According to DFT-PBE, In6Al2Sb5As3 in C2 has a unit cell volume of 1029 Å³ and a number of formula units Z of 2.
According to PET-OMAD-S (machine-learned potential), ordered Sr0.2Ca0.8S in No. 166 has a unit cell volume (hexagonal axes) of 694.6 Å³ and a number of atoms in the cell of 30.
According to vdW-DF3-opt1, HfRhPtSi in No. 119 has a unit cell volume of 122.3 Å³, a number of formula units Z of 2 and a volume per atom of 15.29 Å³.
According to DFT-r2SCAN, LaCuZnP2 in No. 156 has a unit cell volume of 96.70 Å³ and a number of formula units Z of 1.